Computed values

r2SCAN+rVV10 gives InSnTe in R$\bar{3}$m, #166 a total magnetic moment per formula unit of 0.00 μB.

r²SCAN predicts that Li3Mn(IO3)6 in P-1 has a total magnetic moment per formula unit of 0.00 μB.

r²SCAN predicts that Ca$_{8}$C in Fm$\bar{3}$m, #225 has a total magnetic moment per formula unit of 1.37 μB.

PBEsol+U predicts that Cd$_{2}$MnZnS$_{4}$ in Cm, #8 (remark: another spin order may be lower) has a total magnetic moment per formula unit of 5.00 μB.

r²SCAN gives Ba$_{2}$ThRuO$_{6}$ in C2/m, #12 a total magnetic moment per formula unit of 0.00 μB.

r²SCAN gives V3MoO6 in R3 (remark: doubtful; other calculations of this phase find no net moment) a total magnetic moment per formula unit of 3.0 μB.

r2SCAN+rVV10 gives Zr2HS3Br3 in P1 a total magnetic moment per formula unit of 0.00 μB.

r²SCAN gives Sc$_{7}$N in P2$_{1}$, #4 a total magnetic moment per formula unit of 4.99 μB.

r²SCAN predicts that Zr$_{3}$Nb$_{2}$Sn$_{2}$Si in Cmcm, #63 has a total magnetic moment per formula unit of 0.71 μB.

vdW-DF2 gives RuCo$_{2}$Ni$_{2}$RhAl$_{6}$ in Pmm2, #25 (remark: another spin order may be lower) a total magnetic moment per formula unit of 0.80 μB.

r²SCAN predicts that Ca$_{2}$CoPt$_{3}$ in C2/m, #12 has a total magnetic moment per formula unit of 0.00 μB.

r2SCAN+rVV10 predicts that ScIn$_{3}$P$_{4}$ in P6$_{3}$mc, #186 has a total magnetic moment per formula unit of 0.00 μB.

GGA-PBEsol predicts that Tl$_{2}$PbO$_{2}$ in R$\bar{3}$m, #166 has a total magnetic moment per formula unit of 0.00 μB.

r2SCAN+rVV10 predicts that V$_{3}$Tc$_{3}$MnRu in R$\bar{3}$m, #166 has a total magnetic moment per formula unit of 3.09 μB.

r²SCAN predicts that CoNiPd2Cu in I4mm has a total magnetic moment per formula unit of 3.1 μB.

HSE06+SOC predicts that MnH₂ in I4/mmm (remark: not the ground state) has a total magnetic moment per formula unit of 0.00 μB.

r2SCAN+rVV10 predicts that Ag$_{6}$BiO$_{8}$ in Fm$\bar{3}$m, #225 has a total magnetic moment per formula unit of 0.00 μB.

r²SCAN predicts that ZrNiGa in P$\bar{6}$2m, #189 has a total magnetic moment per formula unit of 0.00 μB.

HSE predicts that BaAl$_{2}$Se$_{4}$ in Cccm, #66 has a total magnetic moment per formula unit of 0.00 μB.

r²SCAN predicts that LaIrPH in P4/nmm, #129 has a total magnetic moment per formula unit of 0.00 μB.

r²SCAN gives trirutile-type Al$_{2}$TeO$_{6}$ a total magnetic moment per formula unit of 0.00 μB.

r2SCAN+rVV10 predicts that Ti2W2AgCu5 in P4mm (remark: another spin order may be lower) has a total magnetic moment per formula unit of 0.62 μB.

optB88-vdW predicts that VPtSe₄ in C2/m, #12 (remark: another spin order may be lower) has a total magnetic moment per formula unit of 1.21 μB.

r²SCAN gives Y6C3I2 in C2/m a total magnetic moment per formula unit of 0.00 μB.